Simulation summary

Calculations on a trigonal CaZn₂As₂(0001)/hexagonal MoTe₂(0001) heterostructure with r2SCAN+rVV10 with HSE06 band edges yield an Ev(CaZn₂As₂) - Ev(MoTe₂) of 0.898 eV and an Ec(CaZn₂As₂) - Ec(MoTe₂) of 0.903 eV.